{"formula": "Cu1 F4 Sr1", "sg": "I41/a", "xc": "r2SCAN+U", "computed direct gap Eg^dir [eV]": 3.56}
{"formula": "Cl1 Gd1 H2 O2", "sg": "P21/m", "xc": "HSE06 hybrid DFT", "computed direct gap Eg^dir [eV]": 6.37}
{"formula": "Na2MgSnTe4", "sg": "I-42m", "xc": "HSE06 hybrid DFT", "computed direct gap Eg^dir [eV]": 1.34}
{"formula": "Cd1 Ge3 O7", "sg": "P-1", "xc": "HSE06 hybrid DFT", "computed direct gap Eg^dir [eV]": 3.26, "computed Eg (with SOC) [eV]": 3.19}
{"formula": "CdNi2TeO6", "sg": "R3", "xc": "r2SCAN+U", "computed direct gap Eg^dir [eV]": 2.03, "computed Eg (with SOC) [eV]": 1.89}
{"formula": "NaAg4F5", "sg": "I4/m", "xc": "HSE06 hybrid DFT", "computed direct gap Eg^dir [eV]": 1.89, "computed Eg (with SOC) [eV]": 1.75}
{"formula": "Cr1 Cs1 Ge1 Te3", "sg": "P21/m", "xc": "HSE06 hybrid DFT", "computed direct gap Eg^dir [eV]": 1.03, "computed Eg (with SOC) [eV]": 0.78}
{"formula": "O12 S3 Sn2", "sg": "P-1", "xc": "r2SCAN meta-GGA", "computed direct gap Eg^dir [eV]": 3.98, "computed Eg (with SOC) [eV]": 3.78}
{"formula": "Cl6 K1 Mg1 Mo1", "sg": "P-31c", "xc": "HSE06 hybrid DFT", "computed direct gap Eg^dir [eV]": 4.14}
{"formula": "C16H24AgKN4O12", "sg": "I4/m", "xc": "HSE06 hybrid DFT", "computed direct gap Eg^dir [eV]": 3.41, "computed Eg (with SOC) [eV]": 3.42}
{"formula": "Li2 Rb2 Se4 Th1", "sg": "C2/m", "xc": "r2SCAN+rVV10", "computed direct gap Eg^dir [eV]": 2.59, "computed Eg (with SOC) [eV]": 2.53}
{"formula": "Na2Mn2PdO6", "sg": "C2/m", "xc": "HSE06 hybrid DFT", "computed direct gap Eg^dir [eV]": 2.66}